First-principles data

Formula & Symmetry & System & Theory & Remark & Result \\
\hline
KLi2Sb3S6 & C2/m, #12 & - & r2SCAN meta-GGA & - & cell volume per atom 23.4 Å³ per atom \\
ZrSnS3 & Pnma, #62 & H interstitial defect (H_i), at the defect's most favorable μ limit & r2SCAN+rVV10 with HSE06 band edges & - & formation energy E_f of the defect with charge +1 for a Fermi level at the top of the valence band 0.28 eV; formation energy E_f of the defect with charge -1 for a Fermi level at the top of the valence band 2.74 eV \\
Mg5Au & P-62m & - & r2SCAN meta-GGA & - & Fermi-level DOS including spin-orbit effects 0.25 per eV per atom \\
amorphous Si42B31Y27 oxynitride with 48% N & - & - & r2SCAN with HSE06's shift & a learned potential made the glass & calculated band gap energy by the Tauc method 4.432 eV; optical constant n at 633 nm 1.891 \\
BaIrGa3 & P-1, #2 & - & r2SCAN meta-GGA & - & enthalpy of formation -0.55 eV atom⁻¹ \\
LaO2 & C2/m, #12 & - & DFT (PBEsol) & - & K0 131 GPa \\
Zn3BeTe4 & I-42m, #121 & at 600 kelvin & r2SCAN+rVV10 & - & intragrain lattice thermal conductivity along a for a grain size of 100 nm 3.4 W/m-K; b-axis lattice thermal conductivity of a single 100 nm grain 3.4 W/m-K; κL ∥ c (within one 100 nm grain) 2.9 W/m-K \\
SbF3 & P212121 & - & r2SCAN meta-GGA & - & electron effective mass along [100] 1.3 m_0; electron mass parallel to the c-axis 1.4 m_0; electron effective mass along [010] 5.7 m_0 \\
Bi2Se2S & Pnma, #62 & N at the S position (N_S) & r2SCAN+rVV10 with HSE06 band edges & - & number of unpaired electrons in the +3 charge state 0.00; number of unpaired electrons in the +2 charge state 1; number of unpaired electrons in the +1 charge state 0.00; number of unpaired electrons in the -1 charge state 0.00 \\
CaRh2GaSi & I4mm, #107 & In at the Ga position (In_Ga), site fraction 1/5 & BEEF-vdW & - & mean density of states in a window of roughly ±0.4 eV centred on EF 0.418 states/eV per atom \\
Ba2FeCmO6 & Fm-3m, #225 & - & r2SCAN+U & - & mean Bader atomic volume of barium 22.1 Å³; mean Bader atomic volume of iron 7.1 Å³; mean Bader volume per curium atom 14.4 Å³; mean Bader atomic volume of oxygen 13.0 Å³ \\
YAgGa2Al & I-4m2, #119 & - & TM & - & mean density of states in a window of roughly ±0.2 eV centred on EF 0.211 states/eV per atom \\
BiCuSnS4 & Imma, #74 & electrons in the conduction band & HSE06 with spin–orbit coupling & - & Seebeck coefficient (1e+18 cm⁻³ doping, 300 K) -307 μV K⁻¹; Seebeck coefficient (1e+19 cm⁻³ doping, 300 K) -133 μV K⁻¹; Seebeck coefficient (1e+20 cm⁻³ doping, 300 K) -55 μV K⁻¹ \\
C8H12Cl2CuN6 & P21/c & - & r2SCAN+rVV10 & - & absolute value of eQV_zz/h at the chlorine nucleus 24.4 MHz; highest Cl NQR frequency 12.2 MHz \\
HRhS2 & Pmn2_1, #31 & free-standing 2D crystal, layer count 1 & rVV10 & - & cleavage energy Ecl 0.42 J/m^2 \\
TiCuSiAs & P4/nmm & (102) surface & DFT (PBEsol) & - & surface energy per unit area 1.47 J/m^2 \\
TaNb6Al(213) surface & I4/mmm, #139 & - & r2SCAN meta-GGA & - & surface energy per unit area 2.47 J/m^2 \\
SrAg2Au & R3m, #160 & - & r2SCAN meta-GGA & - & energy width ΔE of the hyperbolic window 0.00 eV; ⟨ε2^inter⟩ (800–2500 nm) 34 \\
HfPd5Cu2 & I4/mmm, #139 & - & r2SCAN meta-GGA & - & K0 183 GPa \\
Ca6Sn2NH(221) surface & Fm-3m, #225 & - & r2SCAN meta-GGA & may be polar & surface energy per unit area 0.90 J/m^2 \\
ordered Mg0.75Hg0.25O & P3m1, #156 & - & PET-OMAD-S (machine-learned potential) & - & elastic stiffness constant C44 4.27 GPa; Poisson's ratio (Voigt–Reuss–Hill average) 0.438; longitudinal sound speed in the polycrystalline material 4.851 km s⁻¹; shear sound speed (polycrystalline) 1.612 km s⁻¹; Debye temperature (elastic) 231.5 K \\
Sr2AlH7 & C2/c, #15 & - & r2SCAN meta-GGA & - & distance to the convex hull 0.0 meV/atom; E_coh 2.86 eV atom⁻¹; ρ 2.91 g cm⁻³ \\
Ba2Bi2O2S3 & C2/m & (20-1) surface, ending in S over Bi, from the bulk band edges & HSE06 hybrid DFT & - & surface EA 3.01 eV \\
TiPdHg2 & P4/mmm, #123 & - & r2SCAN meta-GGA & not the ground state & net magnetic moment μ 0.49 Bohr magnetons per atom \\
KNaP3 & Fmmm, #69 & - & r2SCAN meta-GGA & - & distance to the convex hull 23 meV/atom; E_coh 2.92 eV atom⁻¹; ρ 2.09 g cm⁻³ \\
In3Ga3AlAs7 & R3m, #160 & - & r2SCAN meta-GGA & - & average electron effective mass 0.04 m_0 \\
AuZr2S4 & Fd-3m, #227 & - & r2SCAN meta-GGA & - & (Vxx − Vyy)/Vzz at the S site 0.00; absolute value of eQV_zz/h at the sulfur nucleus 7.85 MHz; highest S NQR frequency 3.92 MHz \\
Ni3FeTe4 & P-43m, #215 & - & r2SCAN meta-GGA & - & mean Bader atomic volume of nickel 14.9 Å³; mean Bader atomic volume of iron 12.6 Å³; mean Bader atomic volume of tellurium 31.0 Å³ \\
Cu2P7 & C2/m, #12 & Si at the P position (Si_P), Wyckoff position 8j (0.02, 0.25, 0.58), chemical potential limit giving the lowest defect formation energy & r2SCAN with HSE06 band edges & - & formation energy E_f of the defect with charge 0 for a Fermi level at the top of the valence band 1.46 eV; formation energy E_f of the defect with charge -1 for a Fermi level at the top of the valence band 1.50 eV \\
CsBi(SeO4)2 & R-3 & - & r2SCAN meta-GGA & - & absolute value of eQV_zz/h at the bismuth nucleus 28.7 MHz; highest Bi NQR frequency 4.78 MHz; Vzz(Se) -6.32 ×10²¹ V/m²; (Vxx − Vyy)/Vzz at the Se site 0.00 \\
SrZrCu4Al2 & P-6m2 & - & r2SCAN meta-GGA & - & Zr 4d PDOS per atom integrated over occupied states 3.4; EF-referenced center of mass of the occupied Zr 4d partial DOS -2.44 eV; Cu 3d PDOS per atom integrated over occupied states 9.7; EF-referenced center of mass of the occupied Cu 3d partial DOS -3.39 eV; Al 3p PDOS per atom integrated over occupied states 2.8; EF-referenced center of mass of the occupied Al 3p partial DOS -2.78 eV \\
HfTaGe & I4/mmm, #139 & - & r2SCAN meta-GGA & - & Fermi-level DOS including spin-orbit effects 0.40 per eV per atom \\